Bi2GeO5 (Cmc21) by HSE06 -> cell volume V 475.8 Å³, number of formula units Z 4
wurtzstannite Cu2CdGeS4 by PBEsol -> cell volume V 310.2 Å³, number of atoms in the cell 16
Ta2Ge (I4/mcm) by PET-MAD-S 1.6 (machine-learned potential) -> cell volume 200.3 Å³, number of atoms in the cell 12
LiGaC4N4 (P-43m) by HSE06 -> cell volume V (Z = 1) 208.9 Å³
YHf2N3 (P-3m1) by SCAN+rVV10 -> cell volume V (6 atoms) 73.22 Å³
Au (Im-3m) by PBE -> volume of the conventional unit cell 35.89 Å³, number of atoms in the cell 2
CrTh2N4 (I4/mmm) by PBEsol -> cell volume V (14 atoms) 175.1 Å³
Sc8Zr2ZnHg (I4/mmm) by r2SCAN -> unit cell volume (24 atoms) 553.5 Å³, volume per atom 23.06 Å³
YCoNi2 (R-3m) by r2SCAN -> unit cell volume (hexagonal axes, 36 atoms) 516.6 Å³, volume per atom 14.35 Å³
HfTiNbSn (P4mm) by PBEsol -> conventional cell volume (Z = 1) 75.83 Å³
Al2Mo3W2 (R-3m) by PBEsol -> unit-cell volume (hexagonal axes, 21 atoms) 320.3 Å³
La4SbSeS2 (Pmmm) by PBEsol -> cell volume V (Z = 1) 220.9 Å³, volume per atom 27.61 Å³
Cd2SeS (P-4m2) by PBE -> unit cell volume 111.7 Å³, number of formula units Z 1
Pb7Ga2 (P-31m) by PBEsol -> unit cell volume (9 atoms) 249.5 Å³
Co3PtCu4 (P2/m) by EAM (force field) -> volume of the conventional unit cell 93.45 Å³, number of formula units Z 1
Rb3SF (Pm-3m) by MS2 -> unit cell volume 150.1 Å³, number of atoms in the cell 5
CaBeF4 (I41/a) by r2SCAN -> cell volume V (Z = 4) 259.2 Å³
Ir2P2TeS (P21) by r2SCAN -> cell volume V (12 atoms) 204.1 Å³
HfTi2Ga (Pmmm) by HSE06 -> unit cell volume (Z = 1) 70.65 Å³
TaPCl (Cm) by rev-vdW-DF2 -> cell volume (18 atoms) 341.1 Å³, volume per atom 18.95 Å³
Ag32AsO16N15S8 (P1) by r²SCANh -> cell volume 1114 Å³, number of atoms in the cell 72
Hg2STe (R3m) by PBEsol -> unit cell volume (hexagonal axes) 359.3 Å³, number of formula units Z 3
ZrMoSe3Te (P3m1) by LDA -> conventional cell volume 135.6 Å³, number of atoms in the cell 6
Sr4Ti3O10 (I4/mmm) by r²SCANh -> unit cell volume 425.7 Å³, number of atoms in the cell 34